Calculated properties

With MACE-MPA-0 (machine-learned potential), we obtain for TiCoNiAl$_3$ intermetallic (I4/mmm) a transverse acoustic velocity v$_T$ in polycrystalline form of 4.022 km s⁻¹ and a Debye temperature Θ$_D$ from the average sound velocity of 563.6 K.

With LDA, we obtain for Nb6RhAu (Pm-3) a transverse acoustic velocity v$_T$ in polycrystalline form of 2.861 km s⁻¹ and a Debye temperature Θ$_D$ from the average sound velocity of 374.1 K.

With r²SCAN, we obtain for 2H-copper gallium oxide a transverse acoustic velocity v$_T$ in polycrystalline form of 3.252 km s⁻¹ and a Debye temperature Θ$_D$ from the average sound velocity of 488.7 K.

Calculations on Fe$_3$AlSiGe (P4/nmm) with PET-OMat-S (machine-learned potential) yield a transverse acoustic velocity v$_T$ in polycrystalline form of 3.710 km s⁻¹ and a Debye temperature Θ$_D$ from the average sound velocity of 547.8 K.

Calculations on Fe$_3$Ga intermetallic (I4/mmm) with PBEsol yield a transverse acoustic velocity v$_T$ in polycrystalline form of 2.911 km s⁻¹ and a Debye temperature Θ$_D$ from the average sound velocity of 432.8 K.